formula & space group & system & method & remark & result & expt. \\
\hline
Cs2ZnTe2 & P4_2/mcm, no. 132 & - & r2SCAN+rVV10, quasi-harmonic to first order, at constant pressure, with the electrons' part, if any & - & heat capacity at constant pressure at 300 K by r2SCAN 125.5 J/(mol K) & - \\
BaLa2F8 & C2/m, no. 12 & - & r²SCAN & - & isochoric heat capacity (50 K) 62 J/(mol K); isochoric heat capacity (100 K) 141 J/(mol K); isochoric heat capacity (200 K) 220 J/(mol K); isochoric heat capacity (298 K) 248 J/(mol K); isochoric heat capacity (600 K) 267 J/(mol K); isochoric heat capacity (1000 K) 272 J/(mol K) & - \\
MgTiRhZn & P4mm, no. 99 & - & r²SCAN & - & energy above hull 26 meV/atom; cohesive energy 3.83 eV/atom; states at Fermi level 0.54 per eV per atom; unenhanced Sommerfeld coefficient 5.12 mJ/(mol K²); density 6.35 g/cm³ & - \\
Hf2Pd3In & Cmmm, no. 65 & - & r²SCAN & - & energy above hull 99 meV/atom; cohesive energy 5.21 eV/atom; states at Fermi level 0.42 per eV per atom; unenhanced Sommerfeld coefficient 6.00 mJ/(mol K²); density 12.08 g/cm³; formation energy with spin-orbit coupling -0.641 eV/atom & - \\
CuFe3Cr8S16 & P-4m2, no. 115 & - & r²SCAN & - & energy above hull 0.0 meV/atom; cohesive energy 4.26 eV/atom; states at Fermi level 0.29 per eV per atom; unenhanced Sommerfeld coefficient 19.3 mJ/(mol K²); density 3.93 g/cm³ & - \\
full-Heusler Co2FeGe & - & - & r2SCAN, harmonic, at constant volume & - & harmonic heat capacity at 298 K by r2SCAN 91.2 J/(mol K) & - \\
Ce2Co3Si5 & Ibam, no. 72 & - & r²SCAN & - & energy above hull 0.0 meV/atom; cohesive energy 5.24 eV/atom; states at Fermi level 0.36 per eV per atom; unenhanced Sommerfeld coefficient 8.5 mJ/(mol K²); density 6.55 g/cm³ & - \\
Cu3Sn with Al on 3 of 10 Sn sites & - & - & r²SCAN & - & volume change on forming from the elements -7.87 %; heat of formation -0.0551 eV/atom; energy above competing phases 0.024 eV/atom & - \\
Cu6Sn5 with Zn on 2 of 12 Cu sites & - & - & r²SCAN & - & volume change on forming from the elements -4.74 %; heat of formation -0.0251 eV/atom; energy above competing phases 0.0345 eV/atom & - \\
Ti8Pt3Ag & P4/mmm, no. 123 & - & r²SCAN & - & energy above hull 101 meV/atom; cohesive energy 5.35 eV/atom; states at Fermi level 0.53 per eV per atom; unenhanced Sommerfeld coefficient 14.9 mJ/(mol K²); density 9.18 g/cm³; formation energy with spin-orbit coupling -0.561 eV/atom & - \\
NiPtCu6 & P4/mmm, no. 123 & - & r²SCAN & - & energy above hull 30 meV/atom; cohesive energy 4.27 eV/atom; states at Fermi level 0.46 per eV per atom; unenhanced Sommerfeld coefficient 8.72 mJ/(mol K²); density 11.14 g/cm³; formation energy with spin-orbit coupling -0.050 eV/atom & - \\
monoclinic dysprosium oxide (Dy2O3) & C2/m, no. 12 & - & r²SCAN & - & vibrational entropy (50 K) 10.5 J/(mol K); vibrational entropy (100 K) 33.5 J/(mol K); vibrational entropy (200 K) 79.5 J/(mol K); vibrational entropy (298 K) 116.5 J/(mol K); vibrational entropy (600 K) 194.5 J/(mol K); vibrational entropy (1000 K) 256.0 J/(mol K) & Dy2O3 (α cubic, Ia-3): standard entropy = 150 J/(mol K) \\
Y7Ir2Te2 & Imm2, no. 44 & - & r²SCAN & - & energy above hull 0.0 meV/atom; cohesive energy 5.35 eV/atom; states at Fermi level 0.60 per eV per atom; unenhanced Sommerfeld coefficient 15.6 mJ/(mol K²); density 7.05 g/cm³; formation energy with spin-orbit coupling -1.014 eV/atom & - \\
PdCu3Au & C2/c, no. 15 & - & r²SCAN & - & energy above hull 15 meV/atom; cohesive energy 3.94 eV/atom; states at Fermi level 0.28 per eV per atom; unenhanced Sommerfeld coefficient 3.30 mJ/(mol K²); density 12.24 g/cm³; formation energy with spin-orbit coupling -0.108 eV/atom & - \\
IrCo2GeSi2 & P4mm & - & PBEsol+DMFT & - & electronic heat capacity coefficient γ 8.766 mJ/(mol K²) & - \\
RhPt5Sn2 & Pbam, no. 55 & - & r²SCAN & - & energy above hull 0.0 meV/atom; cohesive energy 5.44 eV/atom; states at Fermi level 0.53 per eV per atom; unenhanced Sommerfeld coefficient 10.00 mJ/(mol K²); density 17 g/cm³; formation energy with spin-orbit coupling -0.362 eV/atom & - \\
V5Ge3 & I4/mcm, no. 140 & - & r²SCAN & - & energy above hull 0.0 meV/atom; cohesive energy 4.80 eV/atom; states at Fermi level 0.34 per eV per atom; unenhanced Sommerfeld coefficient 6.40 mJ/(mol K²); density 7.09 g/cm³ & - \\
Y3Ni2Au & P4/mmm, no. 123 & in the Y3Ni2Cu lattice & PBEsol+DMFT & - & electronic heat capacity coefficient γ 10.812 mJ/(mol K²) & - \\
YIr2Sn2 & P4/nmm & - & r²SCAN & - & energy above hull 84 meV/atom; cohesive energy 5.56 eV/atom; states at Fermi level 0.51 per eV per atom; unenhanced Sommerfeld coefficient 5.95 mJ/(mol K²); density 11.26 g/cm³; formation energy with spin-orbit coupling -0.564 eV/atom & - \\
PdPtAl3 & P3m1, no. 156 & - & r²SCAN & - & energy above hull 1 meV/atom; cohesive energy 5.06 eV/atom; states at Fermi level 0.17 per eV per atom; unenhanced Sommerfeld coefficient 2.05 mJ/(mol K²); density 7.98 g/cm³; formation energy with spin-orbit coupling -0.943 eV/atom & - \\
Zr4RuAlN2 & P-6m2, no. 187 & - & PBEsol+DMFT & - & electronic heat capacity coefficient γ 9.832 mJ/(mol K²) & - \\
amorphous Ta54Si10Te36 oxide & - & - & r2SCAN+rVV10 & a learned potential made the glass & vibrational entropy at 300 K 2.51 k_B per atom; zero-point energy 71.5 meV/atom & - \\
Rh2In3 & P-3m1, no. 164 & - & PBEsol+DMFT & - & electronic heat capacity coefficient γ 8.260 mJ/(mol K²) & - \\
SrHf4(PO4)6 & R-3, no. 148 & - & r²SCAN & - & isochoric heat capacity (50 K) 112 J/(mol K); isochoric heat capacity (100 K) 259 J/(mol K); isochoric heat capacity (200 K) 455 J/(mol K); isochoric heat capacity (298 K) 574 J/(mol K); isochoric heat capacity (600 K) 752 J/(mol K); isochoric heat capacity (1000 K) 822 J/(mol K) & - \\
TlSr4Fe2O9 & Fmm2, no. 42 & - & r2SCAN+U & - & energy above hull 1 meV/atom; states at Fermi level 0.11 per eV per atom; unenhanced Sommerfeld coefficient 4.2 mJ/(mol K²); density 6.15 g/cm³; formation energy with spin-orbit coupling -2.316 eV/atom & - \\
Ba4BiOTe & Cmcm, no. 63 & - & r2SCAN+rVV10 & - & energy above hull 70 meV/atom; cohesive energy 4.22 eV/atom; states at Fermi level 0.68 per eV per atom; unenhanced Sommerfeld coefficient 11.20 mJ/(mol K²); density 5.91 g/cm³; formation energy with spin-orbit coupling -1.807 eV/atom & - \\
CaNi2Sb2 & C2/m, no. 12 & - & PBEsol+DMFT & - & electronic heat capacity coefficient γ 7.280 mJ/(mol K²) & - \\
K2HfTiS4 & P2/m, no. 10 & - & PBEsol+DMFT & - & electronic heat capacity coefficient γ 21.888 mJ/(mol K²) & - \\
Yb3Pt2Ga9 & Immm & - & r²SCAN & - & energy above hull 27 meV/atom; cohesive energy 3.77 eV/atom; states at Fermi level 0.50 per eV per atom; unenhanced Sommerfeld coefficient 16.4 mJ/(mol K²); density 10.19 g/cm³; formation energy with spin-orbit coupling -0.696 eV/atom & - \\
trigonal barium disilicide (BaSi2) & P-3m1, no. 164 & - & GGA-PBEsol & - & lowest optical phonon at the zone centre (negative if imaginary) 145.3 cm⁻¹; mean linear thermal expansion coefficient at 300 K 10.51 10⁻⁶/K; thermal expansion coefficient across the c axis at 300 K 12.16 10⁻⁶/K; thermal expansion coefficient along the c axis at 300 K 7.213 10⁻⁶/K; mean Grüneisen parameter at 300 K 1.143; heat capacity at constant pressure at 300 K 69.72 J/(mol K) & BaSi2 (Pnma): linear thermal expansion coefficient = 8.2 10⁻⁶/K (293 to 923 K), linear thermal expansion coefficient = 8.4 10⁻⁶/K (300 to 1373 K) \\
Ag2SbAsTe4 & P2/m, no. 10 & - & r2SCAN+rVV10 & - & energy above hull 29 meV/atom; cohesive energy 2.82 eV/atom; states at Fermi level 0.27 per eV per atom; unenhanced Sommerfeld coefficient 5.12 mJ/(mol K²); density 7.23 g/cm³; formation energy with spin-orbit coupling -0.038 eV/atom & - \\
NbPd2Pt3 & P2_1/m, no. 11 & - & r²SCAN & - & energy above hull 14 meV/atom; cohesive energy 5.77 eV/atom; states at Fermi level 0.54 per eV per atom; unenhanced Sommerfeld coefficient 7.68 mJ/(mol K²); density 16.06 g/cm³; formation energy with spin-orbit coupling -0.478 eV/atom & - \\